Formula & Symmetry & Case & Functional & Result \\
\hline
tetragonal AlPt4Ti5 & P4/mmm & - & r2SCAN+rVV10 & atomic volume 15.6 A^3/atom \\
pyrochlore Ti2Lu2O7 & - & V_O^{0} defect, Wyckoff position 48f (0.42, 0.12, 0.12), in the O-rich limit & r²SCAN & E_f (unrelaxed) 6.18 eV; change in total magnetic moment 2 μ_B \\
tetragonal AgPt2Zr2 & P4/mbm & - & r²SCAN & elastic stiffness C11 212 GPa; elastic stiffness C12 131 GPa; elastic stiffness C13 132 GPa; elastic stiffness C33 208 GPa; elastic stiffness C44 58.6 GPa; elastic stiffness C66 68.7 GPa \\
orthorhombic AgCs2Cl2F2 & Cmce & - & r2SCAN+rVV10 & principal EFG component V_zz at the Cl site 13.7 ×10²¹ V/m²; quadrupole asymmetry parameter for chlorine 0.07; Cl quadrupolar coupling constant C_Q (absolute value) 27.1 MHz; max. NQR freq. (Cl) 13.6 MHz; principal EFG component V_zz at the F site 12.6 ×10²¹ V/m²; quadrupole asymmetry parameter for fluorine 0.13 \\